Calculated properties

When a two-dimensional crystal of Ge2AsP (#8) (2 layers) is calculated with PBE+D3(BJ), the energy of cleavage is 0.5 J/m^2.
We ran rev-vdW-DF2 on a two-dimensional crystal of WMoO6 (tungsten molybdenum oxide) (#38) (2 layers) and found that its energy of cleavage is 0.3 J/m^2.
When a sheet of SnSSe (P3m1) (5 layers) is calculated with DFT (LDA), the energy of cleavage is 0.2 J/m^2.
When a sheet of InTe (P63/mmc) (2 layers) is calculated with PBE+D3(BJ), the energy of cleavage is 0.3 J/m^2.
When a two-dimensional crystal of r-boron nitride (#160) (2 layers) is calculated with rev-vdW-DF2, the energy of cleavage is 0.4 J/m^2.
When a two-dimensional crystal of carbon (#69) (3 layers) is calculated with r2SCAN+rVV10 (remark: doubtful), the energy of cleavage is 0.4 J/m^2.
We ran PET-OMat-S+D3(BJ) (machine-learned potential) on a sheet of BiSbSeTe2 (C2/m) (2 layers) and found that its energy of cleavage is 0.4 J/m^2.
When a two-dimensional crystal of WMo2S6 (tungsten molybdenum sulfide) (#8) (2 layers) is calculated with PBE+D3(BJ), the energy of cleavage is 0.6 J/m^2.
We ran rVV10 on a two-dimensional crystal of Ge2SSe (#11) (1 layer) and found that its energy of cleavage is 0.5 J/m^2.
When a two-dimensional crystal of HfSn4S10 (hafnium tin sulfide) (#12) (1 layer) is calculated with r2SCAN+rVV10 (remark: doubtful: it includes the strain energy of another functional's geometry), the energy of cleavage is 0.4 J/m^2.
When a two-dimensional crystal of zirconium pentatelluride (#63) (1 layer) is calculated with MACE-MPA-0+D3(BJ) (machine-learned potential), the energy of cleavage is 0.4 J/m^2.
When a two-dimensional crystal of TiSn2S6 (titanium tin sulfide) (#12) (2 layers) is calculated with PET-MAD-S 1.6+D3(BJ) (machine-learned potential), the energy of cleavage is 0.4 J/m^2.
When a two-dimensional crystal of ZrTiTe4 (zirconium titanium telluride) (#10) (1 layer) is calculated with PBE+D3(BJ), the energy of cleavage is 0.6 J/m^2.
When a two-dimensional crystal of Sn2SeS3 (#164) (2 layers) is calculated with PET-OMat-S+D3(BJ) (machine-learned potential), the energy of cleavage is 0.3 J/m^2.
When a sheet of ZrTe2 (P-3m1) (3 layers) is calculated with PBE+D3(BJ), the energy of cleavage is 0.6 J/m^2.
We ran r2SCAN+D3(BJ) on a two-dimensional crystal of 1T-titanium diselenide (5 layers) and found that its energy of cleavage is 0.4 J/m^2.
When a sheet of CuI (P3m1) (3 layers) is calculated with PBE+D3(BJ), the energy of cleavage is 0.3 J/m^2.
We ran PBE+D3(BJ) on a two-dimensional crystal of vulcanite (copper(II) telluride) (#59) (1 layer) and found that its energy of cleavage is 0.6 J/m^2.
We ran CHGNet 0.3.0+D3(BJ) (machine-learned potential) on a two-dimensional crystal of gallium(II) sulfide (#166) (3 layers) and found that its energy of cleavage is 0.4 J/m^2.
We ran PBE+D3(BJ) on a two-dimensional crystal of TaReS4 (tantalum rhenium sulfide) (#6) (3 layers) and found that its energy of cleavage is 0.6 J/m^2.
We ran PET-OMAD-S+D3(BJ) (machine-learned potential) on a sheet of BiSbTe3 (R3m) (1 layer) and found that its energy of cleavage is 0.8 J/m^2.
We ran PBE+D3(BJ) on a two-dimensional crystal of BiSb3Te6 (#6) (2 layers) and found that its energy of cleavage is 0.5 J/m^2.
We ran PBE+D3(BJ) on a two-dimensional crystal of HfSeTe (#156) (3 layers) and found that its energy of cleavage is 0.5 J/m^2.
We ran optB88-vdW on a two-dimensional crystal of BiSbSe2Te (#160) (1 layer) and found that its energy of cleavage is 0.4 J/m^2.
When a two-dimensional crystal of germanium diselenide (#164) (4 layers) is calculated with optB88-vdW, the energy of cleavage is 0.4 J/m^2.
We ran rev-vdW-DF2 on a two-dimensional crystal of stannous oxide (#31) (3 layers) and found that its energy of cleavage is 0.3 J/m^2.
We ran PBE+D3(BJ) on a two-dimensional crystal of niobium diselenide (#194) (2 layers) and found that its energy of cleavage is 0.6 J/m^2.
When a sheet of ScHO2 (Cmc21) (3 layers) is calculated with rev-vdW-DF2, the energy of cleavage is 0.8 J/m^2.
When a sheet of PtTe (R-3m) (3 layers) is calculated with r2SCAN+D3(BJ), the energy of cleavage is 0.8 J/m^2.
When a two-dimensional crystal of 2H-tin(IV) sulfide (#164) (2 layers) is calculated with PET-MAD-S 1.6+D3(BJ) (machine-learned potential), the energy of cleavage is 0.3 J/m^2.
When a sheet of WMoTe4 (Pmn21) (1 layer) is calculated with MACE-MPA-0 (machine-learned potential) (remark: doubtful: it includes the strain energy of another functional's geometry), the energy of cleavage is -0.1 J/m^2.
When a two-dimensional crystal of PdTa2S2Se4 (#12) (2 layers) is calculated with PBE+D3(BJ), the energy of cleavage is 0.5 J/m^2.